First-principles data

## RbAlSb2 [P21]
r2SCAN+rVV10 results
volume: 35.2 Å³/atom

## C54 TiSi₂
PET-OMAD-S (machine-learned potential) results
remark: without LO-TO splitting
top optical phonon: 426 cm-1